Computed values

Formula  Symmetry  Functional  Remark  Result
AuAlO2  R-3m  DFT-r2SCAN  -  mass per unit volume 9.55 g/cm³; cohesive energy 5.26 eV per atom
tetragonal Co9FeTi2  P4/mmm  DFT-PBEsol  -  mass per unit volume 8.607 g/cm³; average nearest-neighbor distance ⟨dNN⟩ 2.466 Å; a 3.520 Å; lattice parameter c 10.62 Å; ⟨dNN⟩ (Co site, 12-fold coordination) 2.494 Å
melt-quenched amorphous Ga19Ge38Se43  -  r²SCAN+rVV10  a learned potential made the glass  dens. 4.91 g/cm³
orthorhombic Co3CuZr8  C222  DFT-r2SCAN  -  mass per unit volume 7.22 g/cm³